Computed values

formula & space group & theory & remark & result & measured \\
\hline
TmMnO3 & Pnma & r²SCAN+U & 4f levels left out & energy above hull 30 meV/atom; density 8.20 g/cm³; net moment without 4f moments 4 μB per formula unit & - \\
RaSr4Ti5O15 & P4/mmm & r2SCAN meta-GGA & - & energy above hull 9 meV/atom; cohesive energy 6.40 eV/atom; density 5.75 g/cm³; formation energy with spin-orbit coupling -3.412 eV/atom & - \\
scandium plutonium fluoride ScPuF$_6$ & Fm-3m & r²SCAN+U & - & energy above hull 99 meV/atom; density 4.16 g/cm³ & - \\
Bi$_2$SeSI$_2$ & Pm & r²SCAN+rVV10 & - & energy above hull 22 meV/atom; cohesive energy 2.77 eV/atom; density 6.13 g/cm³; formation energy with spin-orbit coupling -0.373 eV/atom & - \\
Sb2AsP & Cm & r²SCAN+rVV10 & - & energy above hull 57 meV/atom; cohesive energy 3.00 eV/atom; density 5.50 g/cm³; formation energy with spin-orbit coupling 0.055 eV/atom & - \\
cesium strontium samarium chloride CsSrSmCl$_6$ & P-31c & r²SCAN+rVV10 & 4f levels left out & energy above hull 73 meV/atom; density 2.92 g/cm³ & - \\
Ni3(P2O7)2 & P-1 & r²SCAN+U+rVV10 & - & energy above hull 113 meV/atom; density 3.72 g/cm³ & - \\
yttrium gold tin selenide YAuSnSe$_3$ & Pnma & r²SCAN+rVV10 & - & energy above hull 93 meV/atom; cohesive energy 4.30 eV/atom; density 6.79 g/cm³; formation energy with spin-orbit coupling -1.001 eV/atom & - \\
C10H10AuN2S8 & P-1 & r²SCAN+rVV10 & - & energy above hull 201 meV/atom; cohesive energy 4.44 eV/atom; density 2.51 g/cm³; formation energy with spin-orbit coupling 0.027 eV/atom & - \\
Nd2Ti2O7 & P21 & r2SCAN meta-GGA & 4f levels left out & energy above hull 0.0 meV/atom; density 6.04 g/cm³ & Nd2Ti2O7 (P21/m): density = 5850 kg/m³ \\
CsRbHI$_3$ & Cmcm & r²SCAN+rVV10 & - & energy above hull 69 meV/atom; cohesive energy 2.50 eV/atom; density 3.58 g/cm³; formation energy with spin-orbit coupling -1.108 eV/atom & - \\
Fe$_6$O$_7$F$_5$ & C2 & r²SCAN+U & - & energy above hull 48 meV/atom; density 4.58 g/cm³ & - \\